DFT results

r2SCAN+U run on VTaGaO₆ (P4₂nm) finished: formation energy = -2.7 eV atom⁻¹
LDA run on AgHS (Aem2) finished: formation energy = -0.2 eV atom⁻¹
r2SCAN+rVV10 run on SnZrMgO₄ (P2₁/c) finished: formation energy = -2.8 eV atom⁻¹
r2SCAN+rVV10 run on zinc-blende HgTe finished: formation energy = -0.2 eV atom⁻¹ [measured: formation enthalpy -7.6 kcal/mol, or -0.165 eV/atom (298 K)]
r2SCAN run on MoTi₃As₄ (P-3m1) finished: formation energy = -0.8 eV atom⁻¹
RPA@r2SCAN run on MgSiF6 (Fm-3m) finished: formation energy = -3.6 eV atom⁻¹
r2SCAN run on Rh₄NiCa₂Sb₃ (P-4m2) finished: formation energy = -0.6 eV atom⁻¹
r2SCAN run on (AlₓY₁₋ₓ)₂O₃ (x = 0.75) (R-3c), random solid solution (remark: The cell didn't keep the structure that is given, since its atoms moved up to 1.3 Å from their sites, so its values are those of a distorted form) finished: formation energy = -3.3 eV atom⁻¹
r2SCAN run on Pu₂NaF₈ (P-1) finished: formation energy = -3.9 eV atom⁻¹
PBEsol run on Ag2GeS3 (P21/c) finished: formation energy = -0.2 eV atom⁻¹ [measured: Ag2GeS3 (Cmc21): formation enthalpy -198 kJ/mol (298 K, EMF)]
OFR2 run on HgPt₄ (R-3m) finished: formation energy = 0.1 eV atom⁻¹
r2SCAN+rVV10 run on Sc₃Se₄ (Pm-3m) finished: formation energy = -1.9 eV atom⁻¹
PET-OMATPES (a learned potential that was trained on r2SCAN), at its own relaxed structure and not DFT's run on AlB2-type TiB2 (P6/mmm) finished: formation energy = -1.1 eV atom⁻¹ [measured: formation enthalpy -70 kcal/mol (298 K)]
r2SCAN+rVV10 run on TcNaCsBr₆ (P-31c) finished: formation energy = -1.2 eV atom⁻¹
r2SCAN run on Ru₄Hf₃Sc (Pmmm) finished: formation energy = -0.8 eV atom⁻¹
r2SCAN run on tychite (Na₆Mg₂C₄O₁₆S) finished: formation energy = -2.0 eV atom⁻¹
r2SCAN run on Rh3PdIn4 (R-3m) finished: formation energy = -0.5 eV atom⁻¹
r2SCAN run on Pr2RhPt3 (P63/mmc) finished: formation energy = -1.0 eV atom⁻¹
r2SCAN+rVV10 run on Y₂SbTe (P4/mmm) finished: formation energy = -1.5 eV atom⁻¹
r2SCAN run on NbZn₄Li₃S₈ (P-4) finished: formation energy = -1.1 eV atom⁻¹
r2SCAN run on antiperovskite PdNi₃N finished: formation energy = 0.0 eV atom⁻¹
r2SCAN run on NiSiN₂ (Pna2₁) finished: formation energy = -0.6 eV atom⁻¹
r2SCAN-L run on CuAgLaCa (F-43m) finished: formation energy = -0.2 eV atom⁻¹
r2SCAN run on Ir₂WNb (Pmmm) finished: formation energy = -0.4 eV atom⁻¹